First-principles data

## In2S (C2/m)
DFT (PBEsol) results
unit cell volume: 298.5 Å³
number of formula units Z: 4
volume per atom: 24.88 Å³

## ZrTiS₄ (C2/m)
r2SCAN+D3(BJ) results
volume of the unit cell (12 atoms): 250.7 Å³
volume per atom: 20.89 Å³

## FeCo2Sb (I4/mmm)
DFT (PBEsol) results
unit cell volume: 101.1 Å³
number of formula units Z: 2

## Mo₄Ir₃Pt (Fmm2)
DFT (r2SCAN) results
volume of the unit cell: 473.8 Å³
number of formula units Z: 4